DFT results

compound & space group & functional & remark & result \\
\hline
Sc$_3$AlN$_4$ & R-3m, No. 166 & MACE-MPA-0 (machine-learned potential) & - & cell volume V (hexagonal axes) 515.9 Å³; number of formula units Z 6; volume per atom 10.75 Å³ \\
LiCuSe & P4/nmm & r2SCANh & - & unit cell volume (Z = 2) 94.86 Å³ \\
BaSrTi$_2$O$_6$ & Amm2, No. 38 & PET-OMAD-S (machine-learned potential) & - & unit cell volume 245.2 Å³; number of atoms in the cell 20 \\
LiSn$_2$Te$_3$ & P-3m1, No. 164 & r²SCAN & - & unit cell volume (6 atoms) 175.7 Å³; volume per atom 29.29 Å³ \\
Sb$_2$SC & P6$_3$/mmc, No. 194 & PBEsol & - & unit-cell volume (8 atoms) 147.1 Å³ \\
Na$_3$ClBr$_2$ & P-3m1, No. 164 & r²SCAN & - & volume of the unit cell 149.1 Å³; number of formula units Z 1 \\
Pt2CoCu9 & P4/mmm & PW91 & - & unit-cell volume (Z = 1) 149.9 Å³ \\
TaPd3 & Pmmn & r²SCAN & - & volume of the unit cell 364.6 Å³; number of atoms in the cell 24 \\
base-centered orthorhombic (BCO) TiNi & - & r²SCAN & - & cell volume V (8 atoms) 108.2 Å³ \\
SeO2 & C2/c & HSE06+D3(BJ) & doubtful: it relaxed to a cell whose proportions differ from the given one's by over 8% & unit cell volume (12 atoms) 176.3 Å³; volume per atom 14.69 Å³ \\
CoWSb$_2$ & P6$_3$/mmc, No. 194 & PBEsol & - & unit-cell volume 143.8 Å³; number of atoms in the cell 8 \\
HgCd3S3Se & R3m & LDA & - & volume of the unit cell (hexagonal axes) 602.2 Å³; number of atoms in the cell 24 \\
2H-WSe$_2$ & P6$_3$/mmc, No. 194 & r2SCAN+rVV10 & - & cell volume V (Z = 2) 124.6 Å³; volume per atom 20.77 Å³ \\
Pb$_2$TiRuO$_6$ & Pm, No. 6 & SCAN+rVV10 & - & conventional cell volume 136.8 Å³; number of formula units Z 1 \\
SnGeTe$_2$ & P4mm, No. 99 & LDA & doubtful: it relaxed to a cell whose proportions differ from the given one's by over 8% & cell volume V 106.8 Å³; number of formula units Z 1 \\
Zr2Ni2Si3 & Cmcm & r²SCAN & - & unit cell volume 410.2 Å³; number of formula units Z 4 \\
Ga$_2$Al$_2$N$_3$P & P3m1, No. 156 & rMS-RPBEl & - & volume of the conventional unit cell 104.1 Å³; number of atoms in the cell 8 \\
alpha-Bi$_2$Te$_3$ & - & r2SCAN+rVV10 & - & unit cell volume (hexagonal axes, Z = 3) 525.8 Å³ \\
ScNbPS2 & R3m & optB88-vdW & - & unit cell volume (hexagonal axes) 295.5 Å³; number of formula units Z 3 \\
CaPdGa$_2$ & Cmcm, No. 63 & r²SCAN & - & cell volume (Z = 4) 302.9 Å³; volume per atom 18.93 Å³ \\
Ca$_2$P$_2$S$_6$ & C2/m, No. 12 & r²SCAN & - & cell volume V (Z = 2) 507.8 Å³; volume per atom 25.39 Å³ \\
Ca3In2Sn & Cmmm & PET-MAD-S 1.6 (machine-learned potential) & - & unit-cell volume 337.8 Å³; number of formula units Z 2 \\
InAl$_4$As$_2$P$_3$ & R3m, No. 160 & r2SCAN+SOC & - & unit-cell volume (hexagonal axes) 673.6 Å³; number of formula units Z 3; volume per atom 22.45 Å³ \\
MnFe$_5$Al$_4$ & Pmm2, No. 25 & r²SCAN & - & unit cell volume (10 atoms) 128.2 Å³; volume per atom 12.82 Å³ \\